| formula | space group | theory | result |
|---|---|---|---|
| triclinic V₆MgO₅F₁₉ | P1 | r2SCAN+U+rVV10 | elastic constant (C45) 0.1 GPa; elastic constant (C46) -0.7 GPa; elastic constant (C56) 0.6 GPa |
| La4BiAs2 | Cmcm | r2SCAN+rVV10 | elastic constant (C11) 101 GPa; elastic constant (C12) 45.5 GPa; elastic constant (C13) 34.1 GPa; elastic constant (C22) 76.4 GPa; elastic constant (C23) 49.6 GPa; elastic constant (C33) 80.6 GPa |
| triclinic C₂₄H₄₆Cl₂P₂Pd | P1̄ | r2SCAN+rVV10 | elastic constant (C24) 0.9 GPa; elastic constant (C25) 1.4 GPa; elastic constant (C26) -3.8 GPa; elastic constant (C34) -0.2 GPa; elastic constant (C35) 0.8 GPa; elastic constant (C36) -1.1 GPa |
| monoclinic CdMg₅O₆ | C2/m | r2SCAN | elastic constant (C11) 316 GPa; elastic constant (C12) 91.7 GPa; elastic constant (C13) 77.7 GPa; elastic constant (C22) 316 GPa; elastic constant (C23) 75.0 GPa; elastic constant (C33) 329 GPa |